1. ordered Ge0.5Si0.5S2 [#82]: DFT (r2SCAN) electron mass (in the ab plane) 1.6 m_e, electron mass (along c) 0.62 m_e
2. Ca2Ge7O16 [P-4b2]: DFT (r2SCAN) electron mass (in the ab plane) 0.40 m_e, electron mass (along c) 0.39 m_e
3. C4H8CuF2N2O2 [#14]: r²SCAN+rVV10 electron mass (at 18° from the normal to the ab plane) 39 m_e
4. zavaritskite (BiOF): DFT (r2SCAN) electron mass (in the ab plane) 0.43 m_e, electron mass (along c) 1.0 m_e
5. Rb2Ag2ThTe4 [#12]: r²SCAN+rVV10 electron mass (along b) 0.42 m_e, electron mass (at 2° from c) 0.51 m_e, electron mass (at 2° from the normal to the bc plane) 3.0 m_e
6. LiSrB3S6 [Cc]: DFT (r2SCAN) electron mass (along b) 2.7 m_e, electron mass (at 8° from the normal to the bc plane) 4.3 m_e, electron mass (at 8° from c) 7.5 m_e
7. C16H20O2P2 [#14]: r²SCAN+rVV10 electron mass (along b) 4.0 m_e, electron mass (along a) 4.4 m_e
8. Fr3KTe2 [P-4m2]: r²SCAN+rVV10 electron mass (in the ab plane) 0.29 m_e, electron mass (along c) 0.30 m_e
9. NaBiTe2 [#166]: r²SCAN+rVV10 electron mass (in the ab plane) 0.13 m_e, electron mass (along c) 1.1 m_e
10. CoSn3(PO4)4 [#6]: r²SCAN+U electron mass (along b) 0.49 m_e, electron mass (at 2° from the normal to the bc plane) 1.6 m_e, electron mass (at 2° from c) 1.9 m_e
11. Rb2KIrF6 [#12]: DFT (r2SCAN) electron mass (along b) 3.2 m_e, electron mass (at 4° from c) 3.2 m_e, electron mass (at 4° from the normal to the bc plane) 4.7 m_e
12. ZnSbF7 [Imma]: DFT (r2SCAN) electron mass (along a) 0.67 m_e, electron mass (along b) 0.69 m_e, electron mass (along c) 0.91 m_e
13. PdGeS3 [#36]: r²SCAN+rVV10 electron mass (along a) 0.64 m_e, electron mass (along c) 3.2 m_e, electron mass (along b) 10 m_e
14. NH4Zn4(NH3)(PO4)3 [#2]: DFT (r2SCAN) electron mass (at 8° from a) 0.48 m_e, electron mass (at 5° from the normal to the ac plane) 0.50 m_e, electron mass (at 5° from c) 0.52 m_e
15. Ag3TaO4 [#15]: DFT (r2SCAN) electron mass (at 3° from [101]) 0.96 m_e, electron mass (at 7° from [10−1]) 1.9 m_e, electron mass (along b) 2.0 m_e
16. K2Sr2PuO6 [C2/m]: DFT (r2SCAN) electron mass (along b) 12 m_e, electron mass (along a) 14 m_e